First-principles data

CaIr4Ga4 (Imm2) / r2SCAN / cell volume (Z = 2): 298.6 Å³ / volume per atom: 16.59 Å³
tetragonal In2SrBa2O6 (I4/mmm, #139) / r²SCAN+rVV10 / conventional cell volume (22 atoms): 360.6 Å³
tetragonal Co2NbScSb2 (P-4m2, #115) / PBE / cell volume V (6 atoms): 108.7 Å³ / volume per atom: 18.11 Å³
BiO(IO3) (Pca21) / SCAN / unit cell volume (Z = 4): 357.1 Å³
cubic BiMgLa2 (Fm-3m, #225) / r2SCAN / unit cell volume (Z = 4): 510.1 Å³
skutterudite-type NiSb3 / MACE-MPA-0 (machine-learned potential) / conventional cell volume (Z = 8): 792.6 Å³
monoclinic Ga2AlInAs2Sb2 (Pm, #6) / PET-OMAD-S (machine-learned potential) / unit cell volume: 215.9 Å³ / number of formula units Z: 1 / volume per atom: 26.98 Å³
rhombohedral CdPb4Se2Te3 (R3m, #160) / LDA / cell volume V (hexagonal axes): 865.2 Å³ / number of formula units Z: 3 / volume per atom: 28.84 Å³
rhombohedral YRb3F6 (R3, #146) / r2SCAN / cell volume (hexagonal axes, Z = 3): 638.4 Å³
SrO (P4/nmm) / PBEsol / cell volume: 65.76 Å³ / number of formula units Z: 2
NbAs2 (C2/m) / LDA / cell volume: 208.2 Å³ / number of atoms in the cell: 12
monoclinic ordered FrNa0.5Li1.5P (Pm, #6) / PBEsol / unit cell volume (8 atoms): 213.3 Å³ / volume per atom: 26.66 Å³